First-principles data

Compound & Space group & Functional & Conventional cell volume (Z = 1) [Å³] \\
\hline
CuBC$_{4}$N$_{4}$ & P-43m & TPSS & 161.4 \\